AgMgAsO4 [I-4], N on O's site
functional: r2SCAN with HSE06 band edges
remark: further charges may be stable
zero phonon line (electron capture at charge 0): 1.19 eV
relaxation energy (electron capture at charge 0): 0.81 eV
mean phonon energy (electron capture at charge 0): 64 meV
lower bound on the Huang Rhys factor (electron capture at charge 0): 12.6
classical barrier to nonradiative capture (electron capture at charge 0): 0.04 eV

Cu4SiP8 [I4_1/a], V_P defect, site 16f at 0.15 0.48 0.1
functional: r2SCAN with HSE06 band edges
remark: further charges may be stable
zero phonon line (hole capture at charge -2): 1.35 eV
relaxation energy (hole capture at charge -2): 0.20 eV
mean phonon energy (hole capture at charge -2): 22 meV
lower bound on the Huang Rhys factor (hole capture at charge -2): 9.4
classical barrier to nonradiative capture (hole capture at charge -2): 1.61 eV
emission peak if radiative (hole capture at charge -2): 1.15 eV

iodosyl sulfate [C2/c], V_O defect, site 8f at 0.22 0.49 0.14
functional: r2SCAN+rVV10 with HSE06 band edges
zero phonon line (hole capture at charge -1): 2.10 eV
relaxation energy (hole capture at charge -1): 0.99 eV
mean phonon energy (hole capture at charge -1): 42 meV
classical barrier to nonradiative capture (hole capture at charge -1): 0.31 eV
emission peak if radiative (hole capture at charge -1): 1.11 eV
emission width at 300 K (hole capture at charge -1): 0.59 eV

B-tantala [C2/c], Zr_Ta defect
functional: r2SCAN with HSE06 band edges
zero phonon line (electron capture at charge 0): 3.86 eV
relaxation energy (electron capture at charge 0): 1.20 eV
mean phonon energy (electron capture at charge 0): 54 meV
lower bound on the Huang Rhys factor (electron capture at charge 0): 22.1
classical barrier to nonradiative capture (electron capture at charge 0): 1.48 eV
emission peak if radiative (electron capture at charge 0): 2.66 eV

potassium beryllium phosphate [Pna2_1], Ga_Be defect
functional: r2SCAN with HSE06 band edges
zero phonon line (hole capture at charge -1): 4.48 eV
relaxation energy (hole capture at charge -1): 2.02 eV
mean phonon energy (hole capture at charge -1): 54 meV
classical barrier to nonradiative capture (hole capture at charge -1): 0.75 eV
emission peak if radiative (hole capture at charge -1): 2.46 eV
emission width at 300 K (hole capture at charge -1): 0.88 eV

InAlAs2 [R3m], V_As defect, site 3a at 0 0 0.62
functional: r2SCAN+rVV10 with HSE06 band edges
zero phonon line (hole capture at charge -1): 0.77 eV
relaxation energy (hole capture at charge -1): 0.37 eV
mean phonon energy (hole capture at charge -1): 13 meV
lower bound on the Huang Rhys factor (hole capture at charge -1): 29.7
classical barrier to nonradiative capture (hole capture at charge -1): 0.11 eV
emission peak if radiative (hole capture at charge -1): 0.40 eV

Cd4ZnSe5 [R3m], Se_Cd defect, site 3a at 0 0 0.4
functional: r2SCAN+rVV10 with HSE06 band edges
zero phonon line (electron capture at charge +1): 1.12 eV
relaxation energy (electron capture at charge +1): 0.57 eV
mean phonon energy (electron capture at charge +1): 19 meV
classical barrier to nonradiative capture (electron capture at charge +1): 0.14 eV
emission peak if radiative (electron capture at charge +1): 0.56 eV
emission width at 300 K (electron capture at charge +1): 0.41 eV

YAG (Y3Al5O12) [Ia-3d], O vacancy
functional: DFT-HSE06
remark: further charges may be stable
zero phonon line (hole capture at charge +1): 3.65 eV
relaxation energy (hole capture at charge +1): 1.84 eV
mean phonon energy (hole capture at charge +1): 52 meV
lower bound on the Huang Rhys factor (hole capture at charge +1): 35.6
classical barrier to nonradiative capture (hole capture at charge +1): 0.45 eV
emission peak if radiative (hole capture at charge +1): 1.81 eV

m-zirconium dioxide, Ge_Zr defect
functional: r2SCAN with HSE06 band edges
remark: further charges may be stable
zero phonon line (hole capture at charge -2): 3.51 eV
relaxation energy (hole capture at charge -2): 0.93 eV
mean phonon energy (hole capture at charge -2): 66 meV
lower bound on the Huang Rhys factor (hole capture at charge -2): 14.1
classical barrier to nonradiative capture (hole capture at charge -2): 1.79 eV
emission peak if radiative (hole capture at charge -2): 2.58 eV

Ag2CdSiSe3S [Cm], F on S's site
functional: r2SCAN+rVV10 with HSE06 band edges
remark: further charges may be stable
zero phonon line (hole capture at charge -1): 0.86 eV
relaxation energy (hole capture at charge -1): 0.26 eV
mean phonon energy (hole capture at charge -1): 26 meV
classical barrier to nonradiative capture (hole capture at charge -1): 0.35 eV
emission peak if radiative (hole capture at charge -1): 0.60 eV
emission width at 300 K (hole capture at charge -1): 0.28 eV

PZT 50/50 [R3m], Cu_i defect
functional: r2SCAN with HSE06 band edges
remark: further charges may be stable
zero phonon line (electron capture at charge +2): 1.99 eV
relaxation energy (electron capture at charge +2): 1.05 eV
emission peak if radiative (electron capture at charge +2): 0.94 eV
emission width at 300 K (electron capture at charge +2): 0.64 eV

TlRe3Se4Cl2 [P-1], V_Se defect, site 2i at 0.46 0.86 0.9
functional: r2SCAN+rVV10 with HSE06 band edges
zero phonon line (electron capture at charge +1): 1.77 eV
relaxation energy (electron capture at charge +1): 0.18 eV
mean phonon energy (electron capture at charge +1): 28 meV
lower bound on the Huang Rhys factor (electron capture at charge +1): 6.4
classical barrier to nonradiative capture (electron capture at charge +1): 3.45 eV
emission peak if radiative (electron capture at charge +1): 1.59 eV

columbite-type zinc metavanadate, O_i defect
functional: r2SCAN with HSE06 band edges
remark: further charges may be stable
zero phonon line (electron capture at charge +1): 1.93 eV
relaxation energy (electron capture at charge +1): 0.96 eV
mean phonon energy (electron capture at charge +1): 72 meV
lower bound on the Huang Rhys factor (electron capture at charge +1): 13.3
classical barrier to nonradiative capture (electron capture at charge +1): 0.25 eV
emission peak if radiative (electron capture at charge +1): 0.97 eV

Sr3MgPtO6 [R-3c], V_Pt defect
functional: r2SCAN with HSE06 band edges
zero phonon line (electron capture at charge -3): 2.64 eV
relaxation energy (electron capture at charge -3): 0.93 eV
mean phonon energy (electron capture at charge -3): 44 meV
lower bound on the Huang Rhys factor (electron capture at charge -3): 21.1
classical barrier to nonradiative capture (electron capture at charge -3): 0.78 eV
emission peak if radiative (electron capture at charge -3): 1.71 eV

Na2PdP2O7 [C2/c], Cl on O's site, site 8f at 0.19 0.48 0.39
functional: r2SCAN with HSE06 band edges
remark: further charges may be stable
zero phonon line (hole capture at charge 0): 2.16 eV
relaxation energy (hole capture at charge 0): 1.00 eV
mean phonon energy (hole capture at charge 0): 72 meV
lower bound on the Huang Rhys factor (hole capture at charge 0): 13.9
classical barrier to nonradiative capture (hole capture at charge 0): 0.34 eV
emission peak if radiative (hole capture at charge 0): 1.16 eV

titanium orthosilicate [F-43m], Nb_Ti defect
functional: r2SCAN with HSE06 band edges
remark: further charges may be stable
zero phonon line (hole capture at charge 0): 4.34 eV
relaxation energy (hole capture at charge 0): 1.05 eV
mean phonon energy (hole capture at charge 0): 116 meV
emission peak if radiative (hole capture at charge 0): 3.30 eV
emission width at 300 K (hole capture at charge 0): 0.83 eV